Simulation summary

Crystal	Functional	net spin moment [Bohr magnetons per atom]
L21 Co2ZrSi	r2SCAN meta-GGA	0.5